Within r²SCAN+rVV10 with HSE06 band edges, Fm-3m BaF2(111) on Fm-3m PrN(100) (remark: 4f levels left out) is found to have a valence offset (film less substrate) of -6.03 eV and a conduction offset (film less substrate) of 2.39 eV.
Within r²SCAN+rVV10 with HSE06 band edges, an orthorhombic K2S3(010)/hexagonal CdSe(11-20) stack is found to have a valence offset (film less substrate) of 0.386 eV and a conduction offset (film less substrate) of 1.30 eV.